Computed values

Task: estimate the r²SCAN result for LaRh5SnP2 [P4/mmm].
Answer: density of states at the Fermi energy including spin-orbit interaction 0.40 per eV per atom

Task: estimate the r²SCAN result for CoCuHfTi [F-43m].
Answer: density of states at the Fermi energy including spin-orbit interaction 0.48 per eV per atom and binding energy per atom relative to free atoms (SOC included) 5.02 eV atom⁻¹